When Co3 Pd2 (R-3m) is calculated with MACE-MPA-0 (machine-learned potential), the unit cell volume (hexagonal axes, Z = 3) is 195.1 Å³ and the volume per atom is 13.01 Å³.
We ran r2SCAN+rVV10 on Cl24 Rh7 Se36 V1 (P1) and found that its cell volume (68 atoms) is 1771 Å³ and its volume per atom is 26.04 Å³.